First-principles data

| crystal | space group | system | functional | maximum PF/τ at 300 K [×10¹⁰ W/(m K² s)] | maximum PF/τ at 600 K [×10¹⁰ W/(m K² s)] | maximum PF/τ at 900 K [×10¹⁰ W/(m K² s)] |
|---|---|---|---|---|---|---|
| KSr(CO₃)F | No. 187 | hole carriers | r2SCAN + SOC | 12 | 20 | 25 |
| Li₆MoN₄ | No. 137 | hole carriers | r2SCAN + SOC | 15 | 33 | 45 |